Computed values

Crystal; Space group; Case; Theory; Result
AgHg2AlS4; I-42m; -; PBEsol, with HSE06's band energies; "acoustic phonons' share of the electrons' resistance, to the nearest 5% 5 %; momentum relaxation time of electrons 35 fs; electron mobility from full matrix elements, along the best axis 360 cm²/(V s); size of the Seebeck coefficient with 10¹⁸ electrons per cm³, by that model 250 μV/K; electrons' density-of-states mass on HSE06's bands 0.17 mₑ; electron mobility in the basal plane, where the crystal is tetragonal, trigonal or hexagonal 330 cm²/(V s)"
ScInN2; P-4m2; -; PBEsol, with HSE06's band energies; "acoustic phonons' share of the electrons' resistance, to the nearest 5% 5 %; momentum relaxation time of electrons 120 fs; electron mobility from full matrix elements, along the best axis 820 cm²/(V s); size of the Seebeck coefficient with 10¹⁸ electrons per cm³, by that model 290 μV/K; electrons' density-of-states mass on HSE06's bands 0.29 mₑ; electron mobility in the basal plane, where the crystal is tetragonal, trigonal or hexagonal 820 cm²/(V s)"
CdZnTe2; I-42d; carriers: electrons; PBEsol, with HSE06's band energies; "acoustic phonons' share of the electrons' resistance, to the nearest 5% 0.00 %; electrons' density-of-states mass on HSE06's bands 0.11 mₑ"
BeAl2SiN4; I-42m; -; PBEsol, with HSE06's band energies; "acoustic phonons' share of the electrons' resistance, to the nearest 5% 15 %; momentum relaxation time of electrons 180 fs; electron mobility from full matrix elements, along the best axis 940 cm²/(V s); size of the Seebeck coefficient with 10¹⁸ electrons per cm³, by that model 320 μV/K; electrons' density-of-states mass on HSE06's bands 0.37 mₑ; electron mobility in the basal plane, where the crystal is tetragonal, trigonal or hexagonal 940 cm²/(V s)"
Be2GeSiP4; I-4; -; PBEsol, with HSE06's band energies; "acoustic phonons' share of the electrons' resistance, to the nearest 5% 5 %; momentum relaxation time of electrons 190 fs; electron mobility from full matrix elements, along the best axis 950 cm²/(V s); size of the Seebeck coefficient with 10¹⁸ electrons per cm³, by that model 310 μV/K; electrons' density-of-states mass on HSE06's bands 0.35 mₑ; electron mobility in the basal plane, where the crystal is tetragonal, trigonal or hexagonal 940 cm²/(V s)"